At the GAM level, ScNiCoIn in No. 216 shows an average DOS within approximately ±0.2 eV of the Fermi level of 0.498 states/eV per atom, a mean magnitude of the group velocity on the Fermi surface of 4.063 10⁵ m/s, a spin polarisation in the vicinity of the Fermi level of 14.61 %, a VRH shear modulus G of 72.87 GPa, a Hill-averaged Young's modulus of 176.7 GPa and an elastic constant C11 of 171.8 GPa.
According to PBEsol, SrNiGeZn2 in No. 63 (remark: doubtful) has an average DOS within approximately ±0.2 eV of the Fermi level of 0.459 states/eV per atom.
At the OFR2 level, ScAgSn in No. 216 shows an average DOS within approximately ±0.2 eV of the Fermi level of 0.126 states/eV per atom.
At the PBEsol level, TaCuAl in P-62m shows an average DOS within approximately ±0.2 eV of the Fermi level of 0.530 states/eV per atom, a VRH shear modulus G of 83.15 GPa, a Hill-averaged Young's modulus of 215.0 GPa, an elastic constant C11 of 262.0 GPa, an elastic constant C12 of 101.9 GPa and an elastic constant C13 of 147.5 GPa.
According to HSE06, a (001)-oriented surface of CaNiGa4 in No. 51 (d_slab = 20.5 Å) has an average DOS within approximately ±0.2 eV of the Fermi level of 0.196 states/eV per atom.
According to r²SCAN, the (110) surface of LaSc2Al3 in P4/mmm (12.2 Å film) has an average DOS within approximately ±0.2 eV of the Fermi level of 0.526 states/eV per atom.
According to vdW-DF-C09, MnFe3Co in No. 107 has an average DOS within approximately ±0.2 eV of the Fermi level of 0.871 states/eV per atom, a spin polarisation in the vicinity of the Fermi level of 27.66 % and a maximum spin magnetic moment on a single atom of 2.550 μ_B.
At the PBEsol level, Ir2RhZn in I-4m2 shows an average DOS within approximately ±0.2 eV of the Fermi level of 0.624 states/eV per atom, a mean magnitude of the group velocity on the Fermi surface of 4.140 10⁵ m/s, a VRH shear modulus G of 128.5 GPa, a Hill-averaged Young's modulus of 335.7 GPa, an elastic constant C11 of 402.1 GPa and an elastic constant C12 of 229.2 GPa.